Simulation summary

Q: What does r2SCAN give for monoclinic BaLiB3S6 (Cc)?
A: The isochoric molar heat capacity at 50 K is 63 J/(mol K), the isochoric molar heat capacity at 100 K is 116 J/(mol K), the isochoric molar heat capacity at 200 K is 177 J/(mol K), the isochoric molar heat capacity at 298 K is 210 J/(mol K), the isochoric molar heat capacity at 600 K is 252 J/(mol K) and the isochoric molar heat capacity at 1000 K is 265 J/(mol K).

Task: estimate the r2SCAN result for tetragonal Sn4Ga3ZnBa2 (P-4m2).
Answer: E_hull 29 meV atom⁻¹, atomization energy per atom 3.15 eV per atom, total DOS at the Fermi energy 0.23 per eV per atom, Sommerfeld constant without mass enhancement 5.3 mJ/(mol K²), crystal density 6.32 g cm⁻³ and formation energy per atom including spin-orbit coupling -0.436 eV per atom

Task: estimate the r2SCAN result for orthorhombic Ni6Sc3P5 (Pmmn).
Answer: E_hull 26 meV atom⁻¹, atomization energy per atom 5.10 eV per atom, total DOS at the Fermi energy 0.54 per eV per atom, Sommerfeld constant without mass enhancement 17.6 mJ/(mol K²) and crystal density 5.80 g cm⁻³

Task: estimate the r2SCAN result for hexagonal Al2Ag3Ca (P6/mmm).
Answer: E_hull 35 meV atom⁻¹, atomization energy per atom 3.22 eV per atom, total DOS at the Fermi energy 0.35 per eV per atom, Sommerfeld constant without mass enhancement 4.92 mJ/(mol K²) and crystal density 5.87 g cm⁻³

Q: What does PET-OMat, harmonic, at constant volume, on a structure that the potential relaxed and DFT didn't give for FeNi2Au (Cmcm)?
A: The MLIP harmonic C_V(298 K) is 93.6 J/(mol K).

Task: estimate the r2SCAN result for hexagonal NiZr6S2 (P-62m).
Answer: E_hull 83 meV atom⁻¹, atomization energy per atom 5.83 eV per atom, total DOS at the Fermi energy 0.52 per eV per atom, Sommerfeld constant without mass enhancement 11.07 mJ/(mol K²) and crystal density 6.72 g cm⁻³

Q: What does r2SCAN give for monoclinic AgNiSr3 (C2/m)?
A: The E_hull is 48 meV atom⁻¹, the atomization energy per atom is 2.67 eV per atom, the total DOS at the Fermi energy is 0.73 per eV per atom, the Sommerfeld constant without mass enhancement is 8.55 mJ/(mol K²) and the crystal density is 4.00 g cm⁻³.

Task: estimate the r2SCAN result for α-Gd2NCl3.
Answer: lattice vibrational entropy at 50 K 24.0 J/(mol K), lattice vibrational entropy at 100 K 71.4 J/(mol K), lattice vibrational entropy at 200 K 145.8 J/(mol K), lattice vibrational entropy at 298 K 197.4 J/(mol K), lattice vibrational entropy at 600 K 296.4 J/(mol K) and lattice vibrational entropy at 1000 K 371.4 J/(mol K)